DFT results

PBEsol predicts that Ti3Cr2 (R-3m) has a formation energy per atom of 0.0 eV/atom.
r2SCAN predicts that Pd6NiSn (P4/mmm) has a formation energy per atom of -0.2 eV/atom.
HSEsol gives CsPaSe3 (Cmcm) a formation energy per atom of -1.6 eV/atom.
r2SCAN gives V2IrTe6 (C2/m) a formation energy per atom of -0.4 eV/atom.